Computed values

| formula | symmetry | theory | result |
|---|---|---|---|
| α-manganese(III) oxide | Pbca | revTPSS | unit cell volume 842.4 Å³; number of atoms in the cell 80 |
| Sc$_2$Ag | C2/m | r2SCAN | unit cell volume (6 atoms) 132.0 Å³ |
| Li$_3$Cu | P6$_3$/mmc | r2SCAN | unit cell volume (Z = 2) 122.2 Å³ |
| InGa | P-6m2 | PBEsol | unit cell volume (2 atoms) 44.21 Å³ |
| Ga$_2$Al$_3$As$_4$Sb | R3m | PBE | unit cell volume (hexagonal axes, 30 atoms) 747.9 Å³; volume per atom 24.93 Å³ |
| calcium orthovanadate | C2/m | r²SCAN+D3(BJ)-ATM | unit cell volume (26 atoms) 331.6 Å³ |
| Ba$_4$FeVO$_8$ | Cmmm | PBE+U | unit cell volume 433.4 Å³; number of atoms in the cell 28 |
| RuIrGa$_2$ | P4/mmm | PET-OMAD-S (machine-learned potential) | unit cell volume (4 atoms) 53.98 Å³ |
| CdInSbSe | R3m | HSE06 | unit cell volume (hexagonal axes, 12 atoms) 386.8 Å³; volume per atom 32.23 Å³ |
| MgZr$_3$Ru$_2$ | P4/mmm | r2SCAN | unit cell volume (Z = 1) 111.8 Å³ |
| KHf2S4 | P21/m | r2SCAN | unit cell volume (14 atoms) 354.6 Å³ |
| Co$_3$As | Pm$\bar{3}$n | SevenNet-0 (machine-learned potential) | unit cell volume 92.09 Å³; number of atoms in the cell 8 |
| Ti$_2$Zn$_2$Al | I4/mmm | r2SCAN | unit cell volume 152.8 Å³; number of atoms in the cell 10 |
| Hf$_2$Sb | C2/m | r²SCAN+rVV10 | unit cell volume 534.5 Å³; number of formula units Z 8; volume per atom 22.27 Å³ |
| ZnCN2 | I-42d | r²SCAN+rVV10 | unit cell volume (Z = 8) 409.9 Å³ |
| LaBiF$_6$ | Amm2 | r2SCAN | unit cell volume (16 atoms) 222.4 Å³; volume per atom 13.90 Å³ |
| HfZr$_3$Sb$_2$As$_2$ | P3m1 | r²SCAN-L | unit cell volume 178.4 Å³; number of formula units Z 1; volume per atom 22.29 Å³ |
| Co$_3$Ni$_2$Si$_{10}$ | Immm | PBE | unit cell volume (Z = 2) 388.5 Å³ |
| CsRbZrF$_6$ | P$\bar{3}$1c | r2SCAN | unit cell volume 417.2 Å³; number of atoms in the cell 18 |
| FeCo$_2$Ni | P3m1 | PBEsol | unit cell volume (Z = 1) 42.21 Å³ |
| LaAuGa$_6$ | P4/mmm | PET-OMat-S (machine-learned potential) | unit cell volume (Z = 1) 163.3 Å³ |
| Cs$_2$BaPbCl$_6$ | P4/mmm | PBE | unit cell volume 411.0 Å³; number of formula units Z 1 |
| CsRb$_2$YF$_6$ | P$\bar{3}$1c | r2SCAN | unit cell volume 494.0 Å³; number of formula units Z 2 |
| MnCoNiTl | F$\bar{4}$3m | PET-OMat-S (machine-learned potential) | unit cell volume 226.9 Å³; number of atoms in the cell 16 |